DFT results

DFT-r2SCAN predicts that SrZrZn4 (space group P6/mmm, #191) has a Sr 4d partial density of states at the Fermi level per eV per Sr atom of 0.60, a Zr 4d partial density of states at the Fermi level per eV per Zr atom of 0.89 and a Zn 3d partial density of states at the Fermi level per eV per Zn atom of 0.009. DFT-r2SCAN gives Ti2FeAl2 (space group I4_1/amd, #141) a Ti 3d partial density of states at the Fermi level per eV per Ti atom of 0.29, a Fe 3d partial density of states at the Fermi level per eV per Fe atom of 0.24 and an Al 3p partial density of states at the Fermi level per eV per Al atom of 0.056. DFT-r2SCAN gives Sc3Pd12Sn (space group P4/mmm) a Sc 3d partial density of states at the Fermi level per eV per Sc atom of 0.35, a Pd 4d partial density of states at the Fermi level per eV per Pd atom of 0.43, a Sn 5s partial density of states at the Fermi level per eV per Sn atom of 0.070 and a Sn 5p partial density of states at the Fermi level per eV per Sn atom of 0.28. DFT-r2SCAN predicts that MgPd9Sb2 (space group P4/mmm, #123) has a Pd 4d partial density of states at the Fermi level per eV per Pd atom of 0.21, a Sb 5s partial density of states at the Fermi level per eV per Sb atom of 0.028 and a Sb 5p partial density of states at the Fermi level per eV per Sb atom of 0.18. r²SCAN+rVV10 gives CuInZrTeSe2 (space group Cmcm) a Cu 3d partial density of states at the Fermi level per eV per Cu atom of 0.008, an In 5s partial density of states at the Fermi level per eV per In atom of 0.001, an In 5p partial density of states at the Fermi level per eV per In atom of 0.014, a Zr 4d partial density of states at the Fermi level per eV per Zr atom of 0.090, a Te 5s partial density of states at the Fermi level per eV per Te atom of 0.00 and a Te 5p partial density of states at the Fermi level per eV per Te atom of 0.025. DFT-r2SCAN predicts that BaNiAu11 (space group C2/m) has a Ba 5d partial density of states at the Fermi level per eV per Ba atom of 0.27, a Ni 3d partial density of states at the Fermi level per eV per Ni atom of 1.13 and an Au 5d partial density of states at the Fermi level per eV per Au atom of 0.076. DFT-r2SCAN gives ZnZrTe2 (space group Amm2) a Zn 3d partial density of states at the Fermi level per eV per Zn atom of 0.005, a Zr 4d partial density of states at the Fermi level per eV per Zr atom of 0.32, a Te 5s partial density of states at the Fermi level per eV per Te atom of 0.005 and a Te 5p partial density of states at the Fermi level per eV per Te atom of 0.060. DFT-r2SCAN predicts that Ba2GaAl4Ge3 (space group P-4m2, #115) has a Ba 5d partial density of states at the Fermi level per eV per Ba atom of 0.32, a Ga 4s partial density of states at the Fermi level per eV per Ga atom of 0.076, a Ga 4p partial density of states at the Fermi level per eV per Ga atom of 0.28, an Al 3p partial density of states at the Fermi level per eV per Al atom of 0.24, a Ge 4s partial density of states at the Fermi level per eV per Ge atom of 0.061 and a Ge 4p partial density of states at the Fermi level per eV per Ge atom of 0.15. DFT-r2SCAN predicts that Ca3Pd2Au7 (space group R-3m, #166) has a Ca 3d partial density of states at the Fermi level per eV per Ca atom of 0.27, a Pd 4d partial density of states at the Fermi level per eV per Pd atom of 0.21 and an Au 5d partial density of states at the Fermi level per eV per Au atom of 0.089. DFT-r2SCAN predicts that Sc6FeGa2 (space group P-62m, #189) has a Sc 3d partial density of states at the Fermi level per eV per Sc atom of 0.61, a Fe 3d partial density of states at the Fermi level per eV per Fe atom of 0.36, a Ga 4s partial density of states at the Fermi level per eV per Ga atom of 0.014 and a Ga 4p partial density of states at the Fermi level per eV per Ga atom of 0.32. DFT-r2SCAN predicts that Y4ScRu5 (space group P4/mmm) has an Y 4d partial density of states at the Fermi level per eV per Y atom of 0.38, a Sc 3d partial density of states at the Fermi level per eV per Sc atom of 0.36 and a Ru 4d partial density of states at the Fermi level per eV per Ru atom of 0.73. DFT-r2SCAN gives Eu3Mg5Si5 (space group Pnma, #62) a Eu 5d partial density of states at the Fermi level per eV per Eu atom of 0.21, a Eu 4f partial density of states at the Fermi level per eV per Eu atom of 0.13 and a Si 3p partial density of states at the Fermi level per eV per Si atom of 0.095. DFT-r2SCAN gives CaIr4Ga6 (space group I-42m, #121) a Ca 3d partial density of states at the Fermi level per eV per Ca atom of 0.26, an Ir 5d partial density of states at the Fermi level per eV per Ir atom of 0.47, a Ga 4s partial density of states at the Fermi level per eV per Ga atom of 0.057 and a Ga 4p partial density of states at the Fermi level per eV per Ga atom of 0.51. DFT-r2SCAN predicts that Y2ScCu3 (space group P4/mmm, #123) has an Y 4d partial density of states at the Fermi level per eV per Y atom of 0.74, a Sc 3d partial density of states at the Fermi level per eV per Sc atom of 0.77 and a Cu 3d partial density of states at the Fermi level per eV per Cu atom of 0.097. DFT-r2SCAN predicts that Sc6SiAs2Te3 (space group C2/m) has a Sc 3d partial density of states at the Fermi level per eV per Sc atom of 0.68, a Si 3p partial density of states at the Fermi level per eV per Si atom of 0.071, an As 4s partial density of states at the Fermi level per eV per As atom of 0.003, an As 4p partial density of states at the Fermi level per eV per As atom of 0.048, a Te 5s partial density of states at the Fermi level per eV per Te atom of 0.002 and a Te 5p partial density of states at the Fermi level per eV per Te atom of 0.070. DFT-r2SCAN predicts that Y2RhGa3 (space group P6_3/mmc, #194) has an Y 4d partial density of states at the Fermi level per eV per Y atom of 0.63, a Rh 4d partial density of states at the Fermi level per eV per Rh atom of 0.70, a Ga 4s partial density of states at the Fermi level per eV per Ga atom of 0.046 and a Ga 4p partial density of states at the Fermi level per eV per Ga atom of 0.18.